DFT results

1. Ru2NiSn3 in Cmmm, #65: BEEF-vdW unit cell volume 233.9 Å³, number of formula units Z 2
2. TiNbSi4 in F222, #22: MACE-MPA-0 (machine-learned potential) conventional cell volume (Z = 4) 347.9 Å³
3. AgPb2CdO6 in Cmmm, #65: r2SCAN meta-GGA cell volume V 285.4 Å³, number of atoms in the cell 20
4. In3Ga3Se4Te2 in Cm, #8: PBE+D3(BJ) volume of the conventional unit cell (24 atoms) 686.9 Å³
5. Mn3Ni3Cd2C2 in P4mm, #99: PET-OMat-S (machine-learned potential) unit cell volume (Z = 1) 119.4 Å³
6. FeV2O6 in C2/m: r2SCAN+U volume of the unit cell (Z = 2) 203.9 Å³
7. MgMoSe4 in P2/c, #13: DFT-LDA unit-cell volume 265.7 Å³, number of formula units Z 2
8. Ba3SrAm2Ir2O12 in P-4: r2SCAN meta-GGA unit-cell volume 293.0 Å³, number of atoms in the cell 20, volume per atom 14.65 Å³
9. CeNiC2 in Amm2, #38: DFT-LDA volume of the unit cell (Z = 2) 98.24 Å³
10. Cu6FeGeS8 in F-43m: DFT (PBEsol) unit cell volume 1112 Å³, number of atoms in the cell 64
11. Hf2GeAs3 in P-4m2, #115: SevenNet-0 (machine-learned potential) cell volume (Z = 1) 113.9 Å³
12. Sr4CuAu in P4/mmm, #123: DFT-LDA volume of the unit cell (6 atoms) 199.4 Å³
13. ScMgNiGa2Al10 in P4mm, #99: DFT (PBEsol) volume of the conventional unit cell 244.9 Å³, number of formula units Z 1
14. Cu2Ga2Te3Se in C2, #5: r2SCAN meta-GGA conventional cell volume 414.1 Å³, number of formula units Z 2
15. BaBiO2Cl in Cmcm: r2SCANh unit-cell volume 439.2 Å³, number of atoms in the cell 20
16. La2RhGe in Amm2, #38: PET-OMat-S (machine-learned potential) unit cell volume (Z = 2) 205.0 Å³, volume per atom 25.63 Å³